First-principles data

- a-Sb-Te-Se (29 at.% Te and 23 at.% Se, balance Sb): r²SCAN+rVV10 (remark: a learned potential made the glass; its conductivities tend to be high) Cahill-Pohl minimum thermal conductivity at 300 K 0.25 W/(m K), Cahill-Pohl minimum thermal conductivity at high temperature 0.26 W/(m K), longitudinal speed of sound 2.28 km/s, transverse speed of sound 1.23 km/s
- a-SiB$_{0.312}$C$_{1.812}$ (mass density 2.629 g cm⁻³): r²SCAN+rVV10 (remark: a learned potential made the glass) Cahill-Pohl minimum thermal conductivity at 300 K 1.6 W/(m K), Cahill-Pohl minimum thermal conductivity at high temperature 2.7 W/(m K), longitudinal speed of sound 10.6 km/s, transverse speed of sound 6.46 km/s
- amorphous Zr31Ti28Al26Hf15 oxide: r²SCAN+rVV10 (remark: a learned potential made the glass) Cahill-Pohl minimum thermal conductivity at 300 K 1.1 W/(m K), Cahill-Pohl minimum thermal conductivity at high temperature 1.4 W/(m K), longitudinal speed of sound 6.17 km/s, transverse speed of sound 3.20 km/s
- a-S-As-Ge (32 at.% As and 10 at.% Ge, balance S): r²SCAN+rVV10 (remark: a learned potential made the glass; its conductivities tend to be high) Cahill-Pohl minimum thermal conductivity at 300 K 0.32 W/(m K), Cahill-Pohl minimum thermal conductivity at high temperature 0.33 W/(m K), longitudinal speed of sound 2.58 km/s, transverse speed of sound 1.39 km/s
- a-C:H (25 at.% H, mass density 2.478 g cm⁻³): r²SCAN+rVV10 (remark: a learned potential made the glass) Cahill-Pohl minimum thermal conductivity at 300 K 2.0 W/(m K), Cahill-Pohl minimum thermal conductivity at high temperature 4.8 W/(m K), longitudinal speed of sound 13.4 km/s, transverse speed of sound 7.96 km/s
- amorphous tantalum gallium oxide (Ga/(Ta+Ga) = 0.35): r²SCAN+rVV10 (remark: a learned potential made the glass) Cahill-Pohl minimum thermal conductivity at 300 K 0.74 W/(m K), Cahill-Pohl minimum thermal conductivity at high temperature 0.80 W/(m K), longitudinal speed of sound 4.00 km/s, transverse speed of sound 2.20 km/s
- amorphous aluminum germanium silicon oxide (Ge/(Al+Ge+Si) = 0.4, Si/(Al+Ge+Si) = 0.05): r²SCAN+rVV10 (remark: a learned potential made the glass) Cahill-Pohl minimum thermal conductivity at 300 K 1.1 W/(m K), Cahill-Pohl minimum thermal conductivity at high temperature 1.3 W/(m K), longitudinal speed of sound 5.96 km/s, transverse speed of sound 3.35 km/s
- a-ZrON (38.5 at.% Zr, 30.8 at.% O and 30.8 at.% N): r²SCAN+rVV10 (remark: a learned potential made the glass) Cahill-Pohl minimum thermal conductivity at 300 K 1.1 W/(m K), Cahill-Pohl minimum thermal conductivity at high temperature 1.2 W/(m K), longitudinal speed of sound 6.09 km/s, transverse speed of sound 3.19 km/s
- a-AlMgYON (23 at.% Al, 13.1 at.% Mg, 9 at.% Y, 42.2 at.% O and 12.6 at.% N): r²SCAN+rVV10 (remark: a learned potential made the glass) Cahill-Pohl minimum thermal conductivity at 300 K 1.2 W/(m K), Cahill-Pohl minimum thermal conductivity at high temperature 1.5 W/(m K), longitudinal speed of sound 7.11 km/s, transverse speed of sound 3.84 km/s
- a-Se-Si-Ge (15 at.% Si and 5 at.% Ge, balance Se): r²SCAN+rVV10 (remark: a learned potential made the glass; its conductivities tend to be high) Cahill-Pohl minimum thermal conductivity at 300 K 0.23 W/(m K), Cahill-Pohl minimum thermal conductivity at high temperature 0.24 W/(m K), longitudinal speed of sound 2.04 km/s, transverse speed of sound 1.09 km/s
- amorphous tantalum aluminum zirconium oxide (Al/(Ta+Al+Zr) = 0.25, Zr/(Ta+Al+Zr) = 0.07): r²SCAN+rVV10 (remark: a learned potential made the glass) Cahill-Pohl minimum thermal conductivity at 300 K 0.84 W/(m K), Cahill-Pohl minimum thermal conductivity at high temperature 0.91 W/(m K), longitudinal speed of sound 4.39 km/s, transverse speed of sound 2.43 km/s